{"compound": "Ge2Nb4O11S", "space_group": "Pc", "method": "r²SCANh", "calculated band-gap energy [eV]": 1.7}